HSE06 gives AgPbMnBr6 in P312 a maximum magnitude of the atomic-sphere moment μ(Mn) of 4.53 Bohr magnetons and a maximum magnitude of the atomic-sphere moment μ(Ag) of 0.21 Bohr magnetons.